When AlZn₄Ca₂Si₃ in No. 115 is calculated with r2SCAN, the CIELAB lightness L* is 76, the a* value is 0.00, the b* is -6 and the C* is 6.
We ran r2SCAN on ZnPtCoZr in No. 216 and found that its CIELAB lightness L* is 76, its a* value is -3, its b* is 2 and its C* is 4.
When Sc₆NiS₄ in No. 63 is calculated with r2SCAN, the CIELAB lightness L* is 72, the a* value is 4, the b* is 10 and the C* is 11.
When In₂PdLa₈ in No. 71 is calculated with r2SCAN, the CIELAB lightness L* is 82, the a* value is 1, the b* is 1 and the C* is 1.
When InCa₄Ge₃ in No. 25 is calculated with r2SCAN, the CIELAB lightness L* is 70, the a* value is 0.00, the b* is -8 and the C* is 8.
We ran r2SCAN on TiPd14In in P4/mmm and found that its CIELAB lightness L* is 86, its a* value is 0.00, its b* is 3 and its C* is 3.
When InRh₂Nb₂ in No. 127 is calculated with r2SCAN, the CIELAB lightness L* is 80, the a* value is -1, the b* is 3 and the C* is 3.
We ran r2SCAN on RuV₁₁ in No. 71 and found that its CIELAB lightness L* is 80, its a* value is -1, its b* is 3 and its C* is 4.
When IrNi₃ in No. 194 is calculated with r2SCAN, the CIELAB lightness L* is 85, the a* value is 0.00, the b* is 0.00 and the C* is 0.00.
We ran r2SCAN on TiAgZn2 in Fm-3m and found that its CIELAB lightness L* is 74, its a* value is -3, its b* is 9 and its C* is 9.
When Sn₃Pt₂RuLa₃ in No. 189 is calculated with r2SCAN, the CIELAB lightness L* is 74, the a* value is 2, the b* is 1 and the C* is 3.
We ran r2SCAN on Pd2AuBi2 in C2/m and found that its CIELAB lightness L* is 83, its a* value is 0.00, its b* is 1 and its C* is 1.
When Pt₄Sr₂LiGe₃ in No. 115 is calculated with r2SCAN, the CIELAB lightness L* is 75, the a* value is 0.00, the b* is 10 and the C* is 10.
We ran r2SCAN on Mo₉W₂ in No. 12 and found that its CIELAB lightness L* is 81, its a* value is 1, its b* is -1 and its C* is 2.
We ran r2SCAN on RuMn₅Ta₆ in No. 71 and found that its CIELAB lightness L* is 81, its a* value is -1, its b* is 0.00 and its C* is 1.
When Mg6Rh2Pt in P42/mnm is calculated with r2SCAN, the CIELAB lightness L* is 78, the a* value is 2, the b* is 3 and the C* is 3.
We ran r2SCAN on Pd₄La₃P₄ in No. 71 and found that its CIELAB lightness L* is 71 and its C* is 5.
When Au₅Sc₄Ca in No. 123 is calculated with r2SCAN, the CIELAB lightness L* is 68, the a* value is 11, the b* is 11 and the C* is 16.
We ran r2SCAN on Ba2YHfO6 in Fm-3m and found that its CIELAB lightness L* is 32, its a* value is 1, its b* is -5 and its C* is 5.
When MoWTeSeS₂ in No. 156 is calculated with r2SCAN+rVV10, the CIELAB lightness L* is 71, the a* value is -1, the b* is -2 and the C* is 2.
We ran r2SCAN on GaZn₂PtY in No. 44 and found that its CIELAB lightness L* is 81, its a* value is 9, its b* is 11 and its C* is 14.
We ran r2SCAN on Pd6AgBi2 in C2/m and found that its CIELAB lightness L* is 79, its a* value is 1, its b* is 4 and its C* is 4.
We ran r2SCAN on Y3Zn4Al7 in C2/m and found that its CIELAB lightness L* is 81, its a* value is 0.00, its b* is -1 and its C* is 1.
When La2YSnC in P4/mmm is calculated with r2SCAN, the CIELAB lightness L* is 71, the a* value is 1, the b* is -2 and the C* is 3.